Calculated properties

According to r2SCAN+rVV10, TlGeAsTe [Pmn21] has a net magnetic moment of 0.00 μB/formula unit. According to r2SCAN meta-GGA, cubic Cr4 Nb1 Sc1 [F-43m] has a total spin moment per formula unit of 0.00 μB. At the r2SCAN meta-GGA level, tetragonal Cu1 Ni1 [P4/nmm] shows a total spin moment per formula unit of 0.58 μB. According to GGA-PBEsol, tetragonal Ba15 Hf16 Mn1 O48 [I4mm] (remark: the magnetic order is undecided) has a net magnetic moment of 5.00 μB per formula unit. At the r2SCAN meta-GGA level, Ca2GeO4 [Pnma] shows a magnetic moment of 0.00 μB/formula unit. According to r2SCAN meta-GGA, Zr3C2S [P63/mmc] has a M_tot per f.u. of 0.00 μ_B. According to r2SCAN meta-GGA, tetragonal Hf3 Rh1 [I-42m] has a net magnetic moment of 0.00 μB/formula unit. At the GGA-PBE level, L10 NiPt [P4/mmm] shows a magnetic moment of 1.03 μB/formula unit. At the r2SCAN+D4 level, monoclinic Bi2 Cl2 Mo1 O5 [C2/m] shows a magnetic moment per formula unit of 0.00 μB. At the LAK level, tetragonal C5 Cu1 N6 O1 Os1 [I4mm] (remark: another spin order may be lower) shows a magnetic moment per formula unit of 1.00 μB. At the r2SCAN meta-GGA level, cubic Ba1 Bi6 K1 [Fm-3m] shows a total spin moment per formula unit of 0.00 μB. At the r2SCAN+U level, monoclinic Ca1 Ni1 O6 Si2 [C2/c] shows a total magnetic moment of 0.00 μB per formula unit. According to r2SCAN meta-GGA, hexagonal B4 C1 Ti1 W2 [P6_3/mmc] has a total spin moment of 0.00 μB/formula unit. At the r2SCAN+rVV10 level, Ag2MgSiSe4 [Pmn21] shows a magnetic moment of 0.00 μB per formula unit. According to r2SCAN meta-GGA, monoclinic O4 Os1 Rb4 [C2/m] (remark: other calculations of this phase find no net moment) has a total magnetic moment of 2.00 μB/formula unit. According to GGA-PBEsol, tetragonal Co2 Ti1 Zr1 [P4_2/mmc] (remark: another spin order may be lower) has a magnetic moment per formula unit of 0.87 μB.